Calculated properties

- Cs2CaI3Br [#71]: r2SCAN+rVV10 unit cell volume (Z = 2) 653.0 Å³, volume per atom 46.64 Å³